When valence-band holes in Y2Zr8O19 (#115) is calculated with HSE06 with spin–orbit coupling (remark: The holes are so heavy that they may hop rather than move in bands, which the calculation assumes), the Seebeck coefficient S at T = 900 K and doping concentration 1e+18 cm⁻³ is 789 μV K⁻¹, the Seebeck coefficient S at T = 900 K and doping concentration 1e+19 cm⁻³ is 591 μV K⁻¹, the Seebeck coefficient S at T = 900 K and doping concentration 1e+20 cm⁻³ is 393 μV K⁻¹ and the Seebeck coefficient S at T = 900 K and doping concentration 1e+21 cm⁻³ is 193 μV K⁻¹. We ran r2SCAN on Sr2La2In3 (R-3m) and found that its elastic stiffness C11 is 55.4 GPa, its elastic stiffness C12 is 32.6 GPa, its elastic stiffness C13 is 18.1 GPa, its elastic stiffness C33 is 44.7 GPa, its elastic stiffness C44 is 14.4 GPa and its elastic stiffness C14 is -7.5 GPa. We ran r2SCAN+rVV10 on Ba3LaTe4 (#65) and found that its lanthanum electric field gradient (V_zz) is 0.87 ×10²¹ V/m², its La quadrupolar asymmetry parameter η_Q is 0.91, its modulus of the lanthanum nuclear quadrupole coupling e²Qq/h is 4.32 MHz and its highest nuclear quadrupole resonance frequency of lanthanum is 0.843 MHz. We ran r2SCAN+rVV10 on MoHS (#11) and found that its modulus of the hydrogen nuclear quadrupole coupling e²Qq/h is 0.027 MHz, its highest nuclear quadrupole resonance frequency of hydrogen is 0.026 MHz, its sulfur electric field gradient (V_zz) is -3.52 ×10²¹ V/m², its S quadrupolar asymmetry parameter η_Q is 0.08, its modulus of the sulfur nuclear quadrupole coupling e²Qq/h is 5.91 MHz and its highest nuclear quadrupole resonance frequency of sulfur is 2.96 MHz.